With r2SCAN+D3(BJ), we obtain for the neutral V_{Se} defect (site 3 of 6) in In7GaSe6S2 [P1, No. 1] (32-atom supercell, referenced to the pure elements) a ΔEf of 2.53 eV.
Calculations on the neutral V_{Te} defect (site 1 of 4) in In4GaTe4Se [Imm2, No. 44] (30-atom supercell, referenced to the pure elements) with hybrid DFT (HSE06) (remark: doubtful: it includes the strain energy of another functional's geometry) yield a ΔEf of 1.31 eV.